{"formula": "24R-carborundum", "xc": "PBEsol", "unit cell volume (hexagonal axes) [Å³]": 502.6, "number of formula units Z": 24}
{"formula": "Rb3LuI6", "sg": "P2_1/c", "xc": "r2SCAN+rVV10", "unit cell volume [Å³]": 905.0, "number of formula units Z": 2}
{"formula": "Na2ZnSnSe4", "sg": "Fmm2", "xc": "MACE-MPA-0 (machine-learned potential)", "unit cell volume [Å³]": 2413, "number of formula units Z": 12}
{"formula": "VAu", "sg": "P2/m", "xc": "HSE06", "unit cell volume (Z = 3) [Å³]": 90.22}
{"formula": "ScPd2Sb", "sg": "P6_3/mmc", "xc": "PET-OMat-S (machine-learned potential)", "unit cell volume [Å³]": 152.1, "number of atoms in the cell": 8}
{"formula": "RuNi3Al4", "sg": "P4/mmm", "xc": "r2SCAN+rVV10", "unit cell volume [Å³]": 96.86, "number of formula units Z": 1}
{"formula": "CaNi2AlSi", "sg": "I-4m2", "xc": "BEEF-vdW", "unit cell volume (Z = 2) [Å³]": 162.4, "volume per atom [Å³]": 16.24}
{"formula": "Hf2TaSi6", "sg": "C222", "xc": "AM05", "unit cell volume (18 atoms) [Å³]": 272.1}